r²SCAN+rVV10 gives Na₂ThBr₆ (Pnnm, no. 58) a 6d-projected electron count per Th site in the occupied bands of 2.1, a 5f-projected electron count per Th site in the occupied bands of 0.6, a centroid of the occupied Th 5f PDOS (E_VBM = 0) of -0.72 eV, a 4p-projected electron count per Br site in the occupied bands of 5.4 and a centroid of the occupied Br 4p PDOS (E_VBM = 0) of -1.06 eV. r²SCAN+rVV10 gives C₈H₅NO₈U (C2/c, no. 15) a 2p-projected electron count per N site in the occupied bands of 3.5, a centroid of the occupied N 2p PDOS (E_VBM = 0) of -6.63 eV, a 1s-projected electron count per H site in the occupied bands of 0.6, a centroid of the occupied H 1s PDOS (E_VBM = 0) of -6.01 eV, a 6d-projected electron count per U site in the occupied bands of 1.7 and a centroid of the occupied U 6d PDOS (E_VBM = 0) of -3.58 eV. r²SCAN+rVV10 gives La4SnSiTe2 (P2/m) a 5p-projected electron count per Sn site in the occupied bands of 3.0, a band center ε_5p − EF of occupied Sn states of -0.79 eV, a 3p-projected electron count per Si site in the occupied bands of 3.1, a band center ε_3p − EF of occupied Si states of -0.83 eV, a 5s-projected electron count per Te site in the occupied bands of 1.6 and a band center ε_5s − EF of occupied Te states of -11.30 eV. r2SCAN predicts that Sr2BeO3 (Cmce) has a 2p-projected electron count per O site in the occupied bands of 5.2 and a centroid of the occupied O 2p PDOS (E_VBM = 0) of -1.45 eV.